Computed values

compound, symmetry, theory, remark, result
CrSnNbO6, "P4_2nm, tetragonal", r2SCAN, -, unit cell volume (18 atoms) 202.9 Å³; volume per atom 11.27 Å³
LiScGe2O6, "R-3, rhombohedral", r2SCAN, -, volume of the unit cell (hexagonal axes) 606.0 Å³; number of formula units Z 6
LiFeAs, "P4/nmm, tetragonal", SevenNet-l3i5 (machine-learned potential), doubtful: it relaxed to a cell whose proportions differ from the given one's by over 8%, volume of the unit cell (6 atoms) 90.63 Å³
KCuF3, Pm-3m, PBEsol, -, unit cell volume (5 atoms) 64.39 Å³; volume per atom 12.88 Å³
TiNi2Pt, "Fm-3m, cubic", SevenNet-0 (machine-learned potential), -, cell volume V 209.7 Å³; number of formula units Z 4
Sr2RuNbO6, "I4/m, tetragonal", r2SCAN, -, unit cell volume 251.2 Å³; number of formula units Z 2
HfTi5Al3, "P-6m2, hexagonal", r2SCAN, -, cell volume V 306.2 Å³; number of formula units Z 2; volume per atom 17.01 Å³
TaSi4C5, "R3m, rhombohedral", PBE, -, "unit cell volume (hexagonal axes, Z = 3) 337.8 Å³"